compound  symmetry  method  remark  result
Rb2GeCl2Br4  C2/m  PET-MAD-S 1.6+D3(BJ) (machine-learned potential)  doubtful  conventional cell volume (Z = 2) 532.8 Å³; volume per atom 29.60 Å³
V2CO  P4/mmm  GGA-PBEsol  not the ground state  conventional cell volume (4 atoms) 35.05 Å³
L12 ScGa3  Pm-3m  HSE06 hybrid DFT  -  conventional cell volume (4 atoms) 68.15 Å³
Cu3Ru4O12  P-1  r2SCAN meta-GGA  -  conventional cell volume (19 atoms) 202.0 Å³; volume per atom 10.63 Å³
LiMg7GeV15O32  Cm  r²SCAN+U  -  conventional cell volume 1189 Å³; number of formula units Z 2; volume per atom 10.62 Å³
In2O3  P-3m1  r2SCAN meta-GGA  -  conventional cell volume (5 atoms) 61.75 Å³
Ba2HfTiRh2As4  C222  DFT-LDA  -  conventional cell volume 431.4 Å³; number of formula units Z 2
AuAg4In  P-1  r2SCAN meta-GGA  -  conventional cell volume (Z = 1) 108.1 Å³
MgCd2Te3  P3m1  MACE-MPA-0 (machine-learned potential)  -  conventional cell volume 432.7 Å³; number of formula units Z 2
Ni3Mo2O8(TeO3)  C2/m  r²SCAN+U  -  conventional cell volume (68 atoms) 825.5 Å³
BaMnP  P4/nmm  optB88-vdW  -  conventional cell volume (Z = 2) 146.3 Å³
CoNi5  P-62m  MEAM (force field)  -  conventional cell volume 65.91 Å³; number of formula units Z 1; volume per atom 10.99 Å³
Rh5Zn4Si  P4/mmm  r2SCAN meta-GGA  -  conventional cell volume 131.1 Å³; number of atoms in the cell 10; volume per atom 13.11 Å³
In4P2BiSb  Cm  GGA-PBE  -  conventional cell volume (Z = 2) 513.4 Å³
TaWNb2Si4P4  I4mm  PET-OMat-S (machine-learned potential)  -  conventional cell volume (24 atoms) 360.2 Å³
Na3Np2HfS6  C2/m  r2SCAN meta-GGA  -  conventional cell volume (24 atoms) 534.5 Å³
2H-CuInO2  P63/mmc  GGA-PBE  -  conventional cell volume 114.2 Å³; number of atoms in the cell 8
MgGa2Se4  P-42m  PET-OMat-S (machine-learned potential)  -  conventional cell volume 183.1 Å³; number of formula units Z 1; volume per atom 26.16 Å³
Pb2Hg2Se3Te  P3m1  r2SCAN meta-GGA  -  conventional cell volume (8 atoms) 283.8 Å³
CaTh4As5  Immm  r2SCAN meta-GGA  -  conventional cell volume 543.4 Å³; number of formula units Z 2; volume per atom 27.17 Å³
Cd2Hg6SeSTe6  R3m  Stillinger-Weber (force field)  -  conventional cell volume (hexagonal axes, 48 atoms) 1527 Å³
IrAl2  Fm-3m  SCAN  -  conventional cell volume 196.8 Å³; number of formula units Z 4; volume per atom 16.40 Å³
K2LiTiCl6  P-3m1  SevenNet-0 (machine-learned potential)  -  conventional cell volume 264.7 Å³; number of formula units Z 1
HgWO4  C2/c  r²SCAN+U  -  conventional cell volume (24 atoms) 328.1 Å³; volume per atom 13.67 Å³